Q: What does PBEsol+DMFT give for Cr3N (space group P6322) (-1.5% biaxial strain in the (0001) plane)?
A: The Sommerfeld coefficient γ is 12.404 mJ/(mol K²).

Q: What does PBEsol+DMFT give for SnNb2Ti (space group Ama2, No. 40)?
A: The Sommerfeld coefficient γ is 20.404 mJ/(mol K²).